formula & symmetry & system & method & remark & computed band gap [eV] \\
\hline
ScZrRhCu & F-43m & at 6 GPa & DFT-LDA & - & 0.00 \\
CaAu2BiSb & P21/m & - & r²SCAN+rVV10 & - & 0.00 \\
CaNi4O8 & P21/m & - & r²SCAN+U & - & 1.13 \\
KPrP4O12 & P21 & - & r2SCAN meta-GGA & 4f levels left out & 6.22 \\
YGe2N3 & P6322 & - & r2SCAN meta-GGA & - & 1.23 \\
TlRa2BiO6 & I4/m & - & HSE06 hybrid DFT & - & 0.19 \\
RbCu2(SO4)2(OH)·H2O & Cm & - & HSE06 hybrid DFT & - & 4.13 \\
CdMgZn3O5 & P1 & +2.4% uniaxial strain along [010], other dimensions held & DFT (PBEsol) & - & 0.71 \\
PdCrPaO6 & P-31c & - & r2SCAN meta-GGA & - & 0.76 \\
CaYPd6 & P-6m2 & - & r2SCAN meta-GGA & - & 0.00 \\
NaFeF3 & Pnma & - & HSE06 hybrid DFT & - & 3.67 \\
BaIrIn6 & Immm & - & r2SCAN meta-GGA & - & 0.00 \\
TaPt3 & Pm-3m & +2% biaxial strain in the (110) plane, other dimensions held & DFT (PBEsol) & - & 0.00 \\
PtAuIn & Imma & - & HSE06 hybrid DFT & - & 0.00 \\
C9H16N2O6 & Cc & - & HSE06 hybrid DFT & - & 6.54 \\
KCoRuP2 & I-4m2 & - & HSE06 hybrid DFT & - & 0.00 \\